1. rhombohedral SrBaAsBr (No. 160): r2SCAN + SOC spin splitting of the valence band 0.00 meV, spin-splitting energy ΔE (CB) 0.00 meV
2. tetragonal HfFeSbO6 (No. 102), (100) surface, terminated by 3 O over FeHfSb: r2SCAN+U local magnetic moment of the topmost Fe atoms 3.81 μ_B
3. trigonal Fe2TlBr6Cl2 (No. 147): r2SCAN+U+rVV10 T_Curie 330 K, MFA critical temperature T_c 518 K, Curie-Weiss temperature θ_CW 518 K, magnon energy bandwidth 85 meV
4. trigonal PdLaSbH (No. 156): r²SCAN mean atomic volume 20 Å3/atom